Simulation summary

* rhombohedral CrMoO3 (R3c, No. 161), temperature: 300: r²SCAN+U (remark: without scattering by spins) lattice thermal conductivity in its best direction at 300 K by the Boltzmann equation in r2SCAN+U 35.48 W/(m K), mean lattice thermal conductivity with one isotope of each element at 300 K by the Boltzmann equation in r2SCAN+U 34.07 W/(m K), lattice thermal conductivity along a at 300 K by the Boltzmann equation in r2SCAN+U 31.32 W/(m K), lattice thermal conductivity along b at 300 K by the Boltzmann equation in r2SCAN+U 31.32 W/(m K), lattice thermal conductivity along c at 300 K by the Boltzmann equation in r2SCAN+U 35.48 W/(m K)